When Rh$_{3}$Ca(001) surface (C2/m) is calculated with r2SCAN, the surface energy is 1.56 J/m2.

When the (110) surface of Ga5As3S3 (Pmm2) is calculated with r²SCAN+rVV10, the surface energy is 0.81 J/m2.

We ran optB88-vdW on NbVO$_{4}$(010) surface (Cmm2) (10.0 Å slab) (remark: doubtful: it includes the strain energy of another functional's geometry) and found that its surface energy is 0.82 J/m2.

We ran r2SCAN on Pt$_{2}$Th(112) surface (I4/mmm) and found that its surface energy is 1.40 J/m2.

When the (11-20) surface of U2PdGa3 (P63/mmc) is calculated with r2SCAN, the surface energy is 1.41 J/m2.

When NiIr$_{2}$O$_{6}$(001) surface (P4$_{2}$/mnm) (13.9 Å slab) is calculated with PET-OMat-S (machine-learned potential), the surface energy is 2.04 J/m2.

We ran r2SCAN on X2-scandium monosilicate(11-1) surface (C2/c) and found that its surface energy is 1.20 J/m2.

We ran r2SCAN on FePS(100) surface (P2$_{1}$/c) (outermost layer S, subsurface Fe) and found that its surface energy is 1.04 J/m2.